Calculated properties

Fe5 Pd6 Pt1 (Immm) by r2SCAN meta-GGA → average Bader charge of Fe 0.65 e, average Bader charge of Pd -0.44 e, average Bader charge of Pt -0.61 e
C<sub>9</sub>H<sub>10</sub>EuNO<sub>12</sub> (P-1) by r2SCAN+rVV10 → saturation magnetization 0.21 T
Ta1 Ti2 Zn6 (P6/mmm) by r2SCAN meta-GGA → average Bader charge of Ti 1.20 e, average Bader charge of Ta 0.82 e, average Bader charge of Zn -0.54 e
Pt (Im-3m) by r2SCAN meta-GGA → CIE 1976 lightness 91, CIE a* 1, CIELAB b* (+ yellow, − blue) 5, C*<sub>ab</sub> 5
Br3 Ni1 (R-3) by r2SCAN+U+rVV10 → Ni 3d partial density of states at the Fermi level per eV per Ni atom 0.37, Br 4p partial density of states at the Fermi level per eV per Br atom 1.11
Cd1 Pb4 S2 Se3 (R-3m), on the lattice of Pb4MgS2Se3 by HSE06 hybrid DFT → Θ<sub>D</sub> (elastic) 203.1 K
Ga2 O6 Se1 (P4<sub>2</sub>/mnm) by r2SCAN meta-GGA → EFG V<sub>zz</sub> (Ga) -1.90 ×10²¹ V/m², gallium electric field gradient (EFG) asymmetry parameter 0.23, magnitude of the Ga quadrupole coupling constant 7.84 MHz, highest nuclear quadrupole resonance frequency of gallium 3.95 MHz, EFG V<sub>zz</sub> (Se) 3.68 ×10²¹ V/m², selenium electric field gradient (EFG) asymmetry parameter 0.01
CuSi (P63/mmc) by r2SCAN meta-GGA → ρ 5.52 g/cm3, cohesive energy E<sub>c</sub> 4.15 eV per atom, density of states at the Fermi energy 0.268 per eV per atom